Ba3ZnGa4 [Pmmn] by r2SCAN meta-GGA => electrons per atom (filled shells, Ba 5p) 6.0, band centre from the Fermi level (filled shells, Ba 5p) -14.20 eV, electrons per atom (filled shells, Zn 3d) 10, band centre from the Fermi level (filled shells, Zn 3d) -7.47 eV, electrons per atom (filled shells, Ga 4s) 1.4, band centre from the Fermi level (filled shells, Ga 4s) -5.58 eV
one-dimensional long-period superstructure PdCu3 [P4/mmm] by r2SCAN meta-GGA => shear modulus 58 GPa, Young's modulus 156 GPa
Sr₂Au₃ [R3̄m] by r2SCAN meta-GGA => electrons per atom (filled shells, Au 5d) 9.9, band centre from the Fermi level (filled shells, Au 5d) -4.48 eV
Hf₂ZrTaN [P4/mmm] by r2SCAN meta-GGA => volume 17.7 Å³ per atom